Calculated properties

[DFT (PBEsol)] Ca2InAgTe4 (space group P2/m): unit cell volume (Z = 1) = 231.9 Å³, volume per atom = 28.99 Å³